Crystal; Symmetry; Theory; Remark; Bulk over shear modulus; Longitudinal sound speed [km/s]; Transverse sound speed [km/s]; Mean sound speed [km/s]; Debye temperature [K]; Minimum lattice thermal conductivity [W/(m K)]
triclinic V4O5(PO4)2; P1, No. 1; r2SCAN+U; -; 1.57; 7.40; 4.34; 4.81; 652; 1.9
monoclinic CrTiTe4; P2/m, No. 10; r2SCAN+rVV10; metallic, and in good metals electrons carry most of the heat; 2.48; 2.77; 1.42; 1.59; 157; 0.34
monoclinic Ca6Pt2N; P21/c, No. 14; DFT-r2SCAN; metallic, and in good metals electrons carry most of the heat; 2.05; 3.89; 2.11; 2.36; 238; 0.52
rhombohedral GaNb3(PO4)6; R3, No. 146; DFT-r2SCAN; -; 1.59; 6.26; 3.66; 4.06; 502; 1.3